Calculated properties

According to r2SCAN meta-GGA, Ag2ZnSnTe4 in I-4 (+2.25% biaxial strain in the (001) plane, other dimensions held) has a mean nearest-neighbour distance of 2.745 Å, a shortest Te nearest-neighbour distance of 2.690 Å and a maximum first-shell Te–neighbour separation r_max of 2.852 Å. At the r2SCAN meta-GGA level, Ti₅C₄N in Immm ((010) plane strained biaxially by +2.25%, remaining dimensions unchanged) shows a mean nearest-neighbour distance of 2.153 Å, a shortest N nearest-neighbour distance of 2.153 Å and a maximum first-shell N–neighbour separation r_max of 2.223 Å. At the r2SCAN meta-GGA level, Fr₂CsH₃ in I4/mmm (using the Fr₂RbH₃ cell parameters) shows a mean nearest-neighbour distance of 3.147 Å and an average distance from the Cs site to its 6 nearest neighbors of 3.165 Å. At the r2SCAN+rVV10 level, Sn₂CdO₃ in P2₁/m (using the Sn₂ZnO₃ cell parameters) shows a mean nearest-neighbour distance of 2.123 Å and an average distance from the Cd site to its 4 nearest neighbors of 2.262 Å. At the r2SCAN meta-GGA level, rock-salt MgSe in Fm-3m (+3.6% shear strain between [110] and [001]) shows a mean nearest-neighbour distance of 2.732 Å, a shortest Mg nearest-neighbour distance of 2.732 Å and a maximum first-shell Mg–neighbour separation r_max of 2.732 Å. At the DFT (PBEsol) level, the (1 1 0) La₂Ni surface in C2/m (3.5 Å thick film) shows a mean nearest-neighbour distance of 2.554 Å, a separation of the film's two opposite outermost atomic planes of 3.337 Å and a shortest interatomic distance of 2.504 Å. According to r2SCAN meta-GGA, anosovite-type tantalum(V) nitride (sheared by +2.25% between the [001] and [010] axes) has a mean nearest-neighbour distance of 1.995 Å, a shortest Ta nearest-neighbour distance of 1.949 Å and a maximum first-shell Ta–neighbour separation r_max of 2.280 Å. At the r2SCAN meta-GGA level, La2Au6In in Fm-3m (on the lattice of Sr2Au6In) shows a mean nearest-neighbour distance of 2.868 Å and an average distance from the La site to its 12 nearest neighbors of 3.381 Å. According to HSE06 hybrid DFT, the (112̄0) Sr₂AgO₂Br surface in R3̄m (4.0 Å thick film) has a mean nearest-neighbour distance of 2.281 Å, a separation of the film's two opposite outermost atomic planes of 2.418 Å and a shortest interatomic distance of 2.020 Å. According to r2SCAN meta-GGA, SrCu₃O₄ in Pm3̄n (using the CaCu₃O₄ cell parameters) has a mean nearest-neighbour distance of 2.018 Å and an average distance from the Sr site to its 8 nearest neighbors of 2.404 Å. At the r2SCAN meta-GGA level, the (1 1 0) MnFe₂Ni₃ surface in C2/m (9.3 Å thick film) shows a mean nearest-neighbour distance of 2.391 Å, a separation of the film's two opposite outermost atomic planes of 8.825 Å and a shortest interatomic distance of 2.283 Å. At the HSE06 hybrid DFT level, the (1 1 0) Cd₂SeTe surface in I4̄2d (4.4 Å thick film) shows a mean nearest-neighbour distance of 2.633 Å, a separation of the film's two opposite outermost atomic planes of 2.975 Å and a shortest interatomic distance of 2.583 Å.